First-principles data

| Compound | Symmetry | Case | Theory | Result | experimental value |
|---|---|---|---|---|---|
| boron monoselenide | R-3m, no. 166 | at p = 1 GPa | LDA | hole mass (harmonic mean over directions) 0.552 m_e | - |
| Ti3Cu2O8 | C2/m, no. 12 | - | r²SCAN | mean spins with what they induce (Cu) 1 μB | - |
| Al6Cd4O12Te | I-43m, no. 217 | - | r²SCAN | mean Bader charge (Cd) 1.16 e; mean Bader charge (Al) 2.57 e; mean Bader charge (O) -1.62 e; mean Bader charge (Te) -0.60 e | - |
| SnNa4Se4 | P-421c, no. 114 | evaluated at temperature T = 300 K | r2SCAN+rVV10 | lattice thermal conductivity (a) 0.88 W/(m K); lattice thermal conductivity (b) 0.88 W/(m K); lattice thermal conductivity (c) 0.86 W/(m K) | - |
| Sc3Ca | P-6m2, no. 187 | - | r²SCAN | permittivity at 633 nm (ε1) -2.4; permittivity at 633 nm (ε2) 19 | - |
| Y3Al5O12 garnet | - | - | r²SCAN | gap slope with pressure 5.0 meV/GPa; calculated gap slope with log volume -0.94 eV; calculated least direct gap slope with log volume -0.94 eV; hydrostatic bulk modulus 187 GPa | bulk modulus = 186 GPa (garnet) |
| AlRhNiMg | F-43m, no. 216 | - | r²SCAN | states at the Fermi level 0.44 per eV per atom | - |
| VMnCa2O6 | P21/m, no. 11 | - | r2SCAN+U | energy above hull 65 meV/atom; density 4.30 g/cm³ | - |
| cubic NaBr(100)/tetragonal PtS(112), coincidence cell 2 | - | - | r2SCAN+rVV10 | work of separation 0.514 J/m²; shortest distance across 2.64 Å; interface dipole -1.24 eV | - |
| tantalum oxide tribromide | C2/m, no. 12 | evaluated at temperature T = 300 K | r2SCAN+rVV10 | lattice thermal conductivity 3.1 W/(m K); isotopically pure lattice thermal conductivity 3.1 W/(m K); lattice thermal conductivity in 100 nm grains 2.6 W/(m K); lattice thermal diffusivity 2.1 mm²/s; isochoric heat capacity 1.46 MJ/(m³ K); heat capacity weighted anharmonic linewidth percent of frequency 2.4 | - |
| AuPdSr2N | P4/mmm, no. 123 | - | PBEsol | lowest optical phonon at the zone centre (negative if imaginary) -95.22 cm⁻¹ | - |
| Cd3Ag2Cl8 | C2/m, no. 12 | - | r2SCAN+rVV10 | mean Bader basin volume (Ag) 21.3 Å³; mean Bader basin volume (Cd) 16.0 Å³; mean Bader basin volume (Cl) 27.9 Å³ | - |
| apatite-type Ca5P3O12Br | - | evaluated at temperature T = 300 K | r²SCAN | frequency below which heat is carried (50%) 55 cm-1; frequency below which heat is carried (90%) 200 cm-1 | - |
| V2KS2O | P4/mmm, no. 123 | (001) plane strained biaxially by -0.8% | HSE06 | volume 18.1 Å³/atom | - |
| NaSrPS4 | P21/m | - | r2SCAN + SOC | valence spin splitting 0.00 meV; valence spin splitting coefficient α 0.00 eV Å; conduction spin splitting 0.00 meV; conduction spin splitting coefficient α 0.00 eV Å | - |
| (103)-oriented Au2AgCu surface | P4/mmm, no. 123 | - | r²SCAN | work function 4.75 eV | - |
| Cu2BaSrAs2 | P-3m1, no. 164 | - | r²SCAN | lowest optical phonon at the zone centre (negative if imaginary) 77.77 cm⁻¹ | - |
| CuAgF3 | C2/c, no. 15 | - | r2SCAN shifted to the HSE06 gap | refractive index at 589 nm (along b) 1.82; refractive index at 589 nm (at 16° from a) 1.82; refractive index at 589 nm (at 19° from c) 1.87 | - |
| InZnCa6 | I4/mmm, no. 139 | - | r²SCAN | interband ε2 (0.5 eV) 93; interband ε2 (0.75 eV) 42; interband ε2 (1 eV) 29; interband ε2 (1.25 eV) 21; interband ε2 (1.5 eV) 9.6; interband ε2 (2 eV) 4.3 | - |
| In7Se10 | R32 | - | r2SCAN+rVV10 shifted to the HSE06 gap | calculated onset above band gap 0.22 eV; onset of direct absorption at 10 per μm 3.05 eV; direct absorption at 589 nm 0.51 per μm; efficiency of an ideal solar cell 0.5 μm thick by direct absorption 17.5 % | - |
| ZnYF5 | C2/c, no. 15 | - | r²SCAN | rms displacement along one axis at 298 K (Y) 0.078 Å; rms displacement along one axis at 298 K (Zn) 0.085 Å; rms displacement along one axis at 298 K (F) 0.137 Å | - |
| AuPdLaGe2 | P4/nmm, no. 129 | - | r²SCAN | mean interband ε2 from 800 to 2500 nm 25 | - |
| Mo2TcC | R-3m | spin-orbit: if heavy | isotropic Eliashberg theory in r2SCAN | superconducting temperature by isotropic Eliashberg theory in r2SCAN, with any correction for spin-orbit coupling 15.8 K | - |
| ZrLaF7 | P21, no. 4 | - | r²SCAN | refractive indices for light polarised (at θ = 78° from z and φ = 0° from x) 1.485; refractive indices for light polarised (along b) 1.486; refractive indices for light polarised (along c) 1.494 | - |